Simulation summary

At the r²SCAN+DMFT at 600 K with J = 0.88 eV and a fixed double counting, paramagnetic level, Mn2AlC (P63/mmc) (j: 0.88, double counting: fixed, bands: r2scan, kelvin: 600) shows a paramagnet's gap by DMFT of 0.0 eV, a paramagnet's largest lasting local moment along one axis by DMFT of 1.59 μB and a largest instantaneous local moment along one axis by DMFT of 2.45 μB.